Calculations on Ta₂Pt₃S₂Se₈ [C2/m] with rev-vdW-DF2 yield a unit cell volume of 634.6 Å³ and a number of formula units Z of 2.